First-principles data

## Sn₂SbVO₆ [#38]
DFT (PBE) results
unit-cell volume: 360.1 Å³
number of atoms in the cell: 20
volume per atom: 18.01 Å³

## MoSSe [#156]
rev-vdW-DF2 results
cell volume (9 atoms): 171.9 Å³

## CuAu-ordered CuInSe₂
WC results
volume of the unit cell (4 atoms): 96.61 Å³
volume per atom: 24.15 Å³

## SrCd₆Ag₄ [#187]
HSE06 hybrid DFT results
unit cell volume (Z = 1): 252.9 Å³
volume per atom: 22.99 Å³

## Mo₄TaN₄ [#87]
SOGGA11 results
volume of the conventional unit cell: 192.2 Å³
number of atoms in the cell: 18

## Bi3NbO7 [C2221]
HSE06 hybrid DFT results
unit cell volume (Z = 4): 651.2 Å³

## Ti₃Ir₂RhIn₃ [#189]
PET-MAD-S 1.6 (machine-learned potential) results
cell volume V: 151.7 Å³
number of atoms in the cell: 9

## Mn2GeO4 [Pnma]
r2SCAN meta-GGA results
unit cell volume: 338.2 Å³
number of atoms in the cell: 28

## Li₃BaHoO₄ [#62]
r2SCAN meta-GGA results
unit cell volume (36 atoms): 439.6 Å³
volume per atom: 12.21 Å³

## pyrite-type SiP₂
vdW-DF-cx results
unit cell volume (12 atoms): 186.6 Å³
volume per atom: 15.55 Å³

## TiPdAl5 [P4/mmm]
r2SCAN meta-GGA results
volume of the unit cell (Z = 1): 113.7 Å³

## MnGa2Se4 [I-4]
PET-OMat-S (machine-learned potential) results
unit-cell volume: 361.2 Å³
number of atoms in the cell: 14

## V₃CrRh [#12]
r2SCAN meta-GGA results
conventional cell volume: 262.4 Å³
number of formula units Z: 4

## Tl₂SnGeI₆ [#99]
r2SCAN+rVV10 results
unit-cell volume: 439.0 Å³
number of formula units Z: 1

## B2 MgAu
revPBE results
conventional cell volume (Z = 1): 36.95 Å³

## SmPdCd [#189]
r2SCAN meta-GGA results
unit cell volume (9 atoms): 200.2 Å³

## Ba₂PCl [#227]
r2SCAN+rVV10 results
unit cell volume (Z = 16): 2231 Å³

## Rb₂Hg₃Sn₂S₈ [#2]
HISS+SOC results
cell volume: 451.4 Å³
number of atoms in the cell: 15

## ordered ZrSi₀.₅Ge₁.₅ [#5]
r2SCAN meta-GGA results
conventional cell volume: 212.3 Å³
number of atoms in the cell: 12

## YBiIn₂O₆ [#73]
r2SCAN+rVV10 results
conventional cell volume: 1154 Å³
number of formula units Z: 8

## In₄SnS₈ [#160]
HSE06 hybrid DFT results
unit cell volume (hexagonal axes): 925.5 Å³
number of formula units Z: 3

## BeTiO₃ [#167]
HSE06 hybrid DFT results
unit cell volume (hexagonal axes): 268.5 Å³
number of formula units Z: 6

## MgBeGe₂P₄ [#82]
CHGNet 0.3.0+D3(BJ) (machine-learned potential) results
volume of the unit cell (16 atoms): 308.4 Å³
volume per atom: 19.28 Å³

## SrCrF₆ [#166]
SOGGA11 results
unit cell volume (hexagonal axes): 392.0 Å³
number of formula units Z: 3
volume per atom: 16.33 Å³

## Ga₃Bi₃Te₄Se₂ [#2]
MACE-MPA-0 (machine-learned potential) results
unit cell volume (12 atoms): 367.1 Å³

## HfTiCN [#156]
DFT (PBEsol) results
volume of the conventional unit cell: 43.08 Å³
number of atoms in the cell: 4

## TaTiRu₃Co₃ [#99]
r2SCAN meta-GGA results
volume of the unit cell (8 atoms): 103.3 Å³

## IrCo₅ [#189]
DFT (PBEsol) results
unit cell volume (Z = 1): 66.38 Å³

## β-Cr2N [P-31m]
DFT (PBEsol) results
unit-cell volume: 84.51 Å³
number of formula units Z: 3
volume per atom: 9.390 Å³

## Te [#221]
r2SCAN meta-GGA results
unit cell volume (1 atom): 32.12 Å³

## Ba₂TiZrO₆ [#123]
SCAN results
volume of the conventional unit cell: 137.5 Å³
number of formula units Z: 1
volume per atom: 13.75 Å³

## Fe₃Co₂Mn [#164]
PET-OMat-S (machine-learned potential) results
conventional cell volume: 67.33 Å³
number of formula units Z: 1
volume per atom: 11.22 Å³